Mg5Nb3N8 (R-3m) by r²SCAN -> 4d-projected electron count per Nb site in the occupied bands 3.0, occupied Nb 4d band center relative to the Fermi level -5.04 eV, 2p-projected electron count per N site in the occupied bands 4.5, occupied N 2p band center relative to the Fermi level -4.11 eV
CeIrH3 (Cmcm) by r²SCAN -> 1s-projected electron count per H site in the occupied bands 1.1, occupied H 1s band center relative to the Fermi level -6.10 eV
Sr2Pd3PtBi4 (P-4m2, No. 115) by r2SCAN+rVV10 -> 4d-projected electron count per Pd site in the occupied bands 9.4, occupied Pd 4d band center relative to the Fermi level -3.09 eV, 5d-projected electron count per Pt site in the occupied bands 9.2, occupied Pt 5d band center relative to the Fermi level -3.07 eV, 6s-projected electron count per Bi site in the occupied bands 1.8, occupied Bi 6s band center relative to the Fermi level -11.28 eV
Ca6HfO8 (Fm-3m, No. 225) by r²SCAN -> 5d-projected electron count per Hf site in the occupied bands 1.8, barycentre of the filled part of the Hf 5d band referenced to the valence band edge Ev -2.25 eV, 2p-projected electron count per O site in the occupied bands 5.3, barycentre of the filled part of the O 2p band referenced to the valence band edge Ev -1.21 eV
Co2Ir (C2/m, No. 12) by r²SCAN -> 3d-projected electron count per Co site in the occupied bands 7.7, occupied Co 3d band center relative to the Fermi level -2.85 eV, 5d-projected electron count per Ir site in the occupied bands 8.0, occupied Ir 5d band center relative to the Fermi level -3.56 eV
C10H4BrFO3 (P2_12_12_1, No. 19) by r2SCAN+rVV10 -> 4p-projected electron count per Br site in the occupied bands 5.0, barycentre of the filled part of the Br 4p band referenced to the valence band edge Ev -2.14 eV, 2p-projected electron count per F site in the occupied bands 5.2, barycentre of the filled part of the F 2p band referenced to the valence band edge Ev -6.08 eV
NiRhCuAl (F-43m) by r²SCAN -> 3d-projected electron count per Ni site in the occupied bands 9.0, occupied Ni 3d band center relative to the Fermi level -1.55 eV, 4d-projected electron count per Rh site in the occupied bands 8.6, occupied Rh 4d band center relative to the Fermi level -2.66 eV, 3d-projected electron count per Cu site in the occupied bands 9.7, occupied Cu 3d band center relative to the Fermi level -2.62 eV
Hf3Ir2Sn3 (P-62m, No. 189) by r²SCAN -> 5p-projected electron count per Sn site in the occupied bands 2.8, occupied Sn 5p band center relative to the Fermi level -3.76 eV
La2MgO4 (Cmce) by r²SCAN -> 5d-projected electron count per La site in the occupied bands 1.2, barycentre of the filled part of the La 5d band referenced to the valence band edge Ev -2.04 eV, 4f-projected electron count per La site in the occupied bands 0.2, barycentre of the filled part of the La 4f band referenced to the valence band edge Ev -1.27 eV, 2p-projected electron count per O site in the occupied bands 5.0, barycentre of the filled part of the O 2p band referenced to the valence band edge Ev -1.51 eV
CeAc2CrO6 (Fm-3m, No. 225) by r2SCAN+U -> 5d-projected electron count per Ce site in the occupied bands 1.3, occupied Ce 5d band center relative to the Fermi level -6.27 eV, 3d-projected electron count per Cr site in the occupied bands 4.1, occupied Cr 3d band center relative to the Fermi level -4.32 eV
Ag5Zn5Ga2 (C2/m, No. 12) by r²SCAN -> 4p-projected electron count per Ga site in the occupied bands 3.2, occupied Ga 4p band center relative to the Fermi level -3.74 eV
La2Cu6P3 (P-62m, No. 189) by r²SCAN -> 5d-projected electron count per La site in the occupied bands 2.4, occupied La 5d band center relative to the Fermi level -3.16 eV, 4f-projected electron count per La site in the occupied bands 0.2, occupied La 4f band center relative to the Fermi level -2.40 eV, 3d-projected electron count per Cu site in the occupied bands 9.7, occupied Cu 3d band center relative to the Fermi level -3.25 eV
Nb2AuSn (I4/mmm) by r²SCAN -> 5p-projected electron count per Sn site in the occupied bands 2.9, occupied Sn 5p band center relative to the Fermi level -3.99 eV
K2TiSi6O15 (Cc, No. 9) by r²SCAN -> 3p-projected electron count per K site in the occupied bands 6.0, barycentre of the filled part of the K 3p band referenced to the valence band edge Ev -11.31 eV, 3d-projected electron count per Ti site in the occupied bands 1.9, barycentre of the filled part of the Ti 3d band referenced to the valence band edge Ev -3.13 eV, 3p-projected electron count per Si site in the occupied bands 0.9, barycentre of the filled part of the Si 3p band referenced to the valence band edge Ev -4.76 eV
Y2AuZn3 (Fmmm) by r²SCAN -> 4d-projected electron count per Y site in the occupied bands 2.5, occupied Y 4d band center relative to the Fermi level -2.13 eV, 5d-projected electron count per Au site in the occupied bands 9.6, occupied Au 5d band center relative to the Fermi level -4.95 eV, 3d-projected electron count per Zn site in the occupied bands 9.9, occupied Zn 3d band center relative to the Fermi level -7.29 eV
Ac2OsO6 (P21/c) by r²SCAN -> 6d-projected electron count per Ac site in the occupied bands 1.0, barycentre of the filled part of the Ac 6d band referenced to the valence band edge Ev -3.87 eV, 5f-projected electron count per Ac site in the occupied bands 0.4, barycentre of the filled part of the Ac 5f band referenced to the valence band edge Ev -3.32 eV, 5d-projected electron count per Os site in the occupied bands 5.0, barycentre of the filled part of the Os 5d band referenced to the valence band edge Ev -5.20 eV
MnInAlSe4 (I-4, No. 82) by r2SCAN+rVV10 -> 3d-projected electron count per Mn site in the occupied bands 5.3, barycentre of the filled part of the Mn 3d band referenced to the valence band edge Ev -2.47 eV, 5s-projected electron count per In site in the occupied bands 1.0, barycentre of the filled part of the In 5s band referenced to the valence band edge Ev -5.91 eV, 5p-projected electron count per In site in the occupied bands 1.6, 3p-projected electron count per Al site in the occupied bands 1.7
LaCu2Zn (P63/mmc) by r²SCAN -> 3d-projected electron count per Zn site in the occupied bands 10, occupied Zn 3d band center relative to the Fermi level -7.40 eV
BaLaIr (P-3m1) by r2SCAN+rVV10 -> 5d-projected electron count per Ir site in the occupied bands 8.2, occupied Ir 5d band center relative to the Fermi level -2.47 eV
KNa11 (P6/mmm, No. 191) by r²SCAN -> 3p-projected electron count per K site in the occupied bands 6.0, occupied K 3p band center relative to the Fermi level -16.18 eV
Zr2RhAs (P21/m) by r²SCAN -> 4d-projected electron count per Zr site in the occupied bands 3.0, occupied Zr 4d band center relative to the Fermi level -2.31 eV, 4d-projected electron count per Rh site in the occupied bands 8.2, occupied Rh 4d band center relative to the Fermi level -3.05 eV, 4s-projected electron count per As site in the occupied bands 1.5, occupied As 4s band center relative to the Fermi level -11.95 eV
Zn2Si2AsP3 (C2, No. 5) by r²SCAN -> 3d-projected electron count per Zn site in the occupied bands 10, barycentre of the filled part of the Zn 3d band referenced to the valence band edge Ev -6.85 eV, 3p-projected electron count per Si site in the occupied bands 2.4, 4s-projected electron count per As site in the occupied bands 1.6, barycentre of the filled part of the As 4s band referenced to the valence band edge Ev -10.86 eV, 4p-projected electron count per As site in the occupied bands 4.0
Y4MnGa12 (Im-3m, No. 229) by r²SCAN -> 4p-projected electron count per Ga site in the occupied bands 2.0, occupied Ga 4p band center relative to the Fermi level -3.23 eV
C8H10N2O3 (Cc, No. 9) by r2SCAN+rVV10 -> 2p-projected electron count per C site in the occupied bands 2.6, barycentre of the filled part of the C 2p band referenced to the valence band edge Ev -5.44 eV, 1s-projected electron count per H site in the occupied bands 0.7, barycentre of the filled part of the H 1s band referenced to the valence band edge Ev -6.24 eV, 2p-projected electron count per O site in the occupied bands 4.3, barycentre of the filled part of the O 2p band referenced to the valence band edge Ev -4.83 eV